BaSr2WO6 (I-4, no. 82) by r²SCAN → volume of the unit cell 305.6 Å³, number of atoms in the cell 20, volume per atom 15.28 Å³
Ba2SrY4O9 (R3, no. 146) by BEEF-vdW → volume of the unit cell (hexagonal axes, Z = 3) 822.7 Å³
Cs3NaSe2 (Ibam) by r2SCAN+rVV10 → volume of the unit cell 953.5 Å³, number of formula units Z 4
TaNb2WS8 (Pmm2, no. 25) by rev-vdW-DF2 → volume of the unit cell 228.8 Å³, number of atoms in the cell 12